Simulation summary

DFT-PBEsol gives CaMg2Cu2 (Cmc21) a volume of the unit cell (20 atoms) of 403.6 Å³.

DFT (LDA) gives orthorhombic RhVO4 (Pnma) a volume of the unit cell of 277.2 Å³ and a number of formula units Z of 4.

r2SCAN+rVV10 predicts that triclinic Y3BiO6 (P-1) has a volume of the conventional unit cell of 308.0 Å³ and a number of atoms in the cell of 20.

BEEF-vdW gives GaB2P2Sb (P3m1) a volume of the conventional unit cell (6 atoms) of 102.3 Å³ and a volume per atom of 17.05 Å³.